According to r²SCAN with HSE06 band edges, interstitial H in Mg2VN3 (magnesium vanadium nitride) (#36) has a number of unpaired electrons per defect of charge +1 of 0.00, a number of unpaired electrons per defect of charge 0 of 1 and a number of unpaired electrons per defect of charge -1 of 0.00.